According to r²SCAN, a (0001)-oriented Pt$_3$In$_2$ surface [No. 194] (terminated by In over 3 Pt) has a vacuum work function of 4.8 eV.

At the r²SCAN level, a (201)-oriented SrAu$_3$Ge surface [No. 129] (terminated by Ge over Au) shows a vacuum work function of 3.8 eV.

According to r²SCAN, a (01-12)-oriented K$_3$Mn$_2$O$_8$ surface [No. 166] (terminated by O over K) has a vacuum work function of 4.4 eV.

According to r²SCAN, a (010)-oriented CaMg$_2$Ag surface [No. 63] (terminated by Ca over 2 Mg) has a vacuum work function of 2.8 eV.

At the r²SCAN level, a (101)-oriented CaPdSn surface [No. 62] (terminated by Ca over Pd, Ca and Sn) shows a vacuum work function of 3.0 eV.

According to r²SCAN, a (10-10)-oriented Mn$_5$Si$_3$ surface [No. 193] has a vacuum work function of 4.7 eV.

According to GGA-PBEsol, a (113)-oriented Hf$_2$Ni$_9$Ge surface [No. 123] (without spin polarization) has a vacuum work function of 4.8 eV.

At the r²SCAN level, the (100) surface of ScZr2 [Cmcm] (ending in Sc over Zr) shows a vacuum work function of 3.1 eV.

According to r2SCAN+rVV10, a (001)-oriented La$_4$IrSe$_2$S surface [No. 10] (terminated by a half-occupied layer of La over La and IrS) has a vacuum work function of 2.7 eV.

According to r²SCAN, a (001)-oriented TaMnIrPt surface [No. 47] (terminated by TaIr over MnPt) has a vacuum work function of 4.8 eV.

According to r²SCAN, a (100)-oriented Ba$_2$ReO$_5$ surface [No. 62] (terminated by BaO$_2$ (out of BaReO$_2$) over O, Re (out of BaReO$_2$) and BaO) has a vacuum work function of 2.3 eV.

According to r²SCAN, a (110)-oriented Ca$_7$In$_3$O$_2$ surface [No. 65] (terminated by Ca over CaO, Ca and In) has a vacuum work function of 2.6 eV.

At the r²SCAN level, a (041)-oriented LaCoNi$_4$ surface [No. 65] shows a vacuum work function of 3.6 eV.

At the r²SCAN level, a (21-30)-oriented MgTa$_2$N$_3$ surface [No. 193] shows a vacuum work function of 3.4 eV.

At the HSE level, a (001)-oriented Au$_2$Cu surface [No. 139] (film 21.9 angstroms in thickness) (remark: doubtful) shows a vacuum work function of 4.9 eV.

According to optB88-vdW, a (100)-oriented TiCo$_5$ surface [No. 65] (film 7.0 angstroms in thickness) (remark: doubtful) has a vacuum work function of 4.1 eV.

At the r²SCAN level, a (103)-oriented MoBe$_2$ surface [No. 139] shows a vacuum work function of 5.0 eV.

At the r²SCAN level, a (100)-oriented MgNi$_2$Sn surface [No. 225] (terminated by 2 Ni over MgSn) shows a vacuum work function of 4.5 eV.

At the r²SCAN level, a (100)-oriented BaYCoMnO5 surface [Pm] (CoMnO3 termination above BaYO2) shows a vacuum work function of 4.8 eV.

According to r²SCAN, a (01-12)-oriented Ni$_2$FePdO$_6$ surface [No. 146] (terminated by 2 O over NiPd) has a vacuum work function of 5.7 eV.

At the r²SCAN level, a (331)-oriented IrSn$_2$ surface [No. 225] shows a vacuum work function of 4.5 eV.

According to r²SCAN, the (110) surface of HfTaMn2 [P4/mmm] (6.5 Å film) (remark: doubtful) has a vacuum work function of 4.4 eV.

At the r2SCAN+SOC level, a (11-20)-oriented Ti$_2$VMoC$_4$ surface [No. 160] (film 6.0 angstroms in thickness) shows a vacuum work function of 4.0 eV.

At the r²SCAN level, a (211)-oriented Mo$_3$Al$_2$C surface [No. 213] shows a vacuum work function of 4.1 eV.

At the GGA-PBEsol level, a (11-20)-oriented Hf$_2$AlN surface [No. 166] (film 9.5 angstroms in thickness) shows a vacuum work function of 3.4 eV.

According to BEEF-vdW, a (10-10)-oriented Sc$_3$Ir$_2$In$_3$ surface [No. 189] (film 6.4 angstroms in thickness) has a vacuum work function of 3.9 eV.

According to r²SCAN, a (110)-oriented Heusler Rh$_2$CuSn surface [No. 225] (terminated by Rh$_2$CuSn over Rh$_2$CuSn) has a vacuum work function of 4.7 eV.

At the GGA-PBEsol level, the (110) surface of MgIr4 [I4/m] (8.6 Å film) shows a vacuum work function of 5.3 eV.

According to r²SCAN, a (211)-oriented HfCu$_4$Si$_2$ surface [No. 136] has a vacuum work function of 4.6 eV.

At the r²SCAN level, a (131)-oriented Ni$_5$O$_6$ surface [No. 12] (terminated by O over Ni$_5$O$_4$) shows a vacuum work function of 4.9 eV.

According to r²SCAN, a (101)-oriented Sc$_4$Pt$_5$In surface [No. 123] (terminated by a half-occupied layer of ScPt over ScPt, ScPt and ScPt) has a vacuum work function of 3.7 eV.

At the r²SCAN level, a (100)-oriented ScFe$_4$Al surface [No. 216] (terminated by Sc over 2 Fe) shows a vacuum work function of 3.2 eV.